DFT results

Rb2KCoF6 [C2/m]
functional: r²SCAN+U and HSE06
remark: has imaginary modes
electronic permittivity: 2.14
ionic permittivity: 5.36
refractive index: 1.46
birefringence: 0.009
reflectance below the gap: 0.035
electronic polarisability: 11.3 Å³ per formula unit

triclinic Ag5Al3 [P-1]
functional: r2SCAN meta-GGA
nearest neighbours (Ag–Al): 2.71 Å